DFT results

Fm-3m Pt(100) on Fm-3m CaS(100) | r2SCAN+rVV10 (remark: this method failed a lab check: work of separation) | interfacial work of separation 1.76 J/m2
LaPdPtGe2 (#129) | DFT-r2SCAN (remark: metallic, and in good metals electrons carry most of the heat) | bulk modulus divided by modulus of rigidity 2.84 | longitudinal acoustic velocity 4.35 km s⁻¹ | transverse sound velocity 2.13 km s⁻¹ | mean sound speed 2.39 km s⁻¹ | ΘD 265 K | κL,min 0.66 W/m-K
KIrIn3 (#221) | DFT-r2SCAN | real dielectric function ε1(633 nm) 16 | optical dielectric constant (imaginary part, 633 nm) 13
KAu3Sn3(100) surface (#59), 7.0 Å thin film | HSE12s | electron work function 3.6 eV
Sr2ZnP2 (#72) | r2SCAN+rVV10 and r2SCAN | average energy of the polar longitudinal-optic modes 34 meV
La3Sb2Se (#164) | r2SCAN+rVV10 | bare plasma frequency ωpl 3.15 eV | root mean square (RMS) electron velocity on the Fermi surface 6.05 ×10⁵ m/s | product of electrical resistivity ρ and carrier mean free path λ 30.7 ×10⁻¹⁶ Ω m² | smallest principal plasma frequency 2.60 eV | ħω_p (max) 3.40 eV | electrical resistivity times electron mean free path (ρ·λ) for transport along the best axis 26.7 ×10⁻¹⁶ Ω m²
BiInSe2 (#12) | HSE06 with spin–orbit coupling | undoped thermopower at 300 K with ∇T along the direction of best electrical conduction 62 μV K⁻¹ | undoped thermopower at 600 K with ∇T along the direction of best electrical conduction 100 μV K⁻¹ | undoped thermopower at 900 K with ∇T along the direction of best electrical conduction 114 μV K⁻¹ | intrinsic thermopower along the second most conductive direction at 300 K -30 μV K⁻¹ | intrinsic thermopower along the second most conductive direction at 600 K -55 μV K⁻¹ | intrinsic thermopower along the second most conductive direction at 900 K -74 μV K⁻¹
Cs2PbF2Br2Cl2 (Fmmm) | DFT-HSE06 | formation energy per atom -1.7 eV atom⁻¹
LiTiPdTl (#216) | PET-OMAD-S (machine-learned potential) | minimum optical phonon frequency ω_min at the Γ point (imaginary modes negative) 150.1 cm-1 | average κL at 300 K 3.435 W/m-K | isotopically pure lattice thermal conductivity κ_pure at 300 K, averaged over x, y and z 3.494 W/m-K
Ir3Si2 (#164), +2% biaxial strain parallel to (0001) | DFT-r2SCAN | DOS within ~0.2 eV of EF 0.195 states/eV per atom | E_strain 12.40 meV atom⁻¹ | mean in-plane stress σ∥ (positive = tensile) 7.141 GPa
AlBN2 (#26) | DFT-PBEsol | minimum optical phonon frequency ω_min at the Γ point (imaginary modes negative) 251.3 cm-1 | average κL at 300 K 74.50 W/m-K | isotopically pure lattice thermal conductivity κ_pure at 300 K, averaged over x, y and z 75.71 W/m-K
V2CrMoPt8 (#69) | PBEsol+SOC (remark: not the ground state) | magnetic moment 0.1 μB per atom
cesium strontium iodide (CsSrI3) (#63) | r2SCAN+rVV10 | Sr–I nearest-neighbor distance 3.23 Å | Cs–I nearest-neighbor distance 3.83 Å
pyrite-type silicon diphosphide (#205) | DFT-r2SCAN | temperature coefficient of resistivity at 300 K 0.44 % per K | specific electrical resistance at 77 K 1.4 micro-ohm cm | electrical resistivity ρ at 300 K of a 8 nm wire oriented along the most favourable of the three axes 61 micro-ohm cm | current-weighted MFP at 300 K 19 nm | Drude relaxation time at 300 K 29 fs | Wiedemann–Franz estimate of κe at T = 300 K 34 W/m-K
Sc3Ti3Ru2Al4 (#139) | vdW-DF-cx | DOS within ~0.4 eV of EF 0.807 states/eV per atom
MgH4S2I2 (Cmm2) | r2SCAN with spin–orbit coupling | spin-splitting energy ΔE (VB) 0.00 meV | SOC-induced conduction-band spin splitting 9 meV
Sc(OH)3 (R-3) | r2SCAN shifted to the HSE06 gap | ordinary-ray index of refraction at a wavelength of 589 nm 1.71 | refractive index n in the crystallographic c direction at λ = 589 nm 1.72
CuSn3As5 (#1) | r2SCAN+rVV10 | calculated density 5.71 g/cm3 | energy relative to competing phases 28 meV atom⁻¹ | E_coh per atom 3.37 eV atom⁻¹ | electronic DOS g(EF) 0.05 per eV per atom
Pm-3m ScRh3 (111) with a Pm-3m HfIr3 (111) overlayer | r2SCAN+rVV10 | interfacial work of separation 5.29 J/m2 | closest atomic contact across the interface 2.76 Å | contact potential difference Φ(HfIr3) − Φ(ScRh3) 0.62 eV
Ta2NbPt8 (#12) | DFT-r2SCAN | Ta–Pt nearest-neighbor distance 2.67 Å | shortest Pt–Pt distance 2.74 Å | Nb–Pt nearest-neighbor distance 2.78 Å
Cmc21 Mg2PN3 (100) with a P3221 SiO2 (10-10) overlayer | r2SCAN+rVV10 | closest atomic contact across the interface 1.73 Å
RbBSe3 (P21/c) | r2SCAN+rVV10 shifted to the HSE06 gap | calculated E_onset − Eg 0.27 eV | E_onset (direct absorption, α = 10/μm) 3.03 eV | direct absorption coefficient at 589 nm 0.00 per μm | ideal solar cell efficiency for a 0.5 μm thick absorber with direct absorption only 7.5 %
amorphous Ge0.38B0.34Si0.28O1.83 | r2SCAN+rVV10 (remark: a learned potential made the glass) | mass density (ρ) 2.684 g/cm3 | Young's modulus (Y) 36.760 GPa | mean coordination of the cations 3.667 | average bond length 1.604 Å | per-atom formation energy -2.318 eV atom⁻¹
sodium phosphite (Na2HPO3) (#14), electrons as charge carriers | HSE06 with spin–orbit coupling | Seebeck coefficient (1e+18 cm⁻³ doping, 900 K) -709 μV K⁻¹ | Seebeck coefficient (1e+19 cm⁻³ doping, 900 K) -510 μV K⁻¹ | Seebeck coefficient (1e+20 cm⁻³ doping, 900 K) -313 μV K⁻¹ | Seebeck coefficient (1e+21 cm⁻³ doping, 900 K) -122 μV K⁻¹